Simulation summary

crystal & space group & method & remark & energy of mixing ΔE$_{mix}$ (reference states: VSeBr and VSeCl, both in space group P21/m) [meV atom⁻¹] \\
\hline
V$_{4}$Se$_{4}$Br$_{3}$Cl & Cm & r²SCAN+D3(BJ) & doubtful: the cell and its end members may not have kept one structure & 1.853 \\